{"compound": "Na4OI2", "space_group": "I4/mmm, No. 139", "method": "r2SCAN", "energy above hull [meV/atom]": 0.0, "cohesive energy [eV/atom]": 2.84, "density [g/cm³]": 3.50, "formation energy with spin-orbit coupling [eV/atom]": -1.449}